When AuSn5As4 in I4/mmm is calculated with r2SCAN+rVV10, the conventional cell volume (20 atoms) is 465.6 Å³ and the volume per atom is 23.28 Å³.
We ran r2SCAN on YSc4O in Cmcm and found that its cell volume is 504.0 Å³ and its number of atoms in the cell is 24.
When ordered CdSe0.2Te0.8 in I-4 is calculated with PET-MAD-S 1.6 (machine-learned potential), the unit-cell volume (20 atoms) is 677.9 Å³.
When the Sr-Au-Al compound Sr2AuAl in R3m is calculated with MACE-MPA-0 (machine-learned potential), the unit cell volume (hexagonal axes, 12 atoms) is 430.4 Å³.
When the Rh-Cd compound RhCd2 in P4/mmm is calculated with r2SCAN+rVV10, the conventional cell volume is 61.14 Å³, the number of atoms in the cell is 3 and the volume per atom is 20.38 Å³.
We ran r2SCANh on Fr2Ga2Sb2O in C2/m and found that its unit cell volume is 446.5 Å³ and its number of formula units Z is 2.
When the Zr-W-Al-Ga compound Zr4W4Al3Ga in Amm2 is calculated with PET-OMAD-S (machine-learned potential), the conventional cell volume is 429.5 Å³, the number of formula units Z is 2 and the volume per atom is 17.90 Å³.
When the rubidium lithium scandium fluoride Rb2LiScF6 in Fm-3m is calculated with r2SCAN, the volume of the conventional unit cell (40 atoms) is 573.6 Å³.
When hcp Tm in P63/mmc is calculated with PBEsol, at 300 K with vibrations, on the crystal relaxed again in that, the volume of the conventional unit cell is 57.88 Å³ and the number of atoms in the cell is 2.
We ran rVV10 on As2S3 in Pnma and found that its unit-cell volume is 453.2 Å³, its number of formula units Z is 4 and its volume per atom is 22.66 Å³.
We ran GFN1-xTB (tight binding) on ordered Si0.1Ge0.9 in Cm and found that its cell volume V (20 atoms) is 482.4 Å³.
When the Sr-Ca-Mg-Ga compound SrCa3Mg6Ga2 in R3m is calculated with rMS-RPBEl, the unit cell volume (hexagonal axes) is 1002 Å³ and the number of formula units Z is 3.
We ran r2SCAN+rVV10 on C26H18Cl2N2Pd in P-1 and found that its volume of the unit cell (49 atoms) is 534.1 Å³.
When La2CuSn6 in Amm2 is calculated with r2SCAN, the unit cell volume is 487.3 Å³, the number of formula units Z is 2 and the volume per atom is 27.07 Å³.
When the Rh-In compound Rh5In7 in I4mm is calculated with r2SCAN, the unit cell volume is 472.3 Å³ and the number of atoms in the cell is 24.
When the scandium manganese silicide ScMn2Si2 in I4/mmm is calculated with MACE-MPA-0 (machine-learned potential), the unit cell volume (10 atoms) is 145.9 Å³.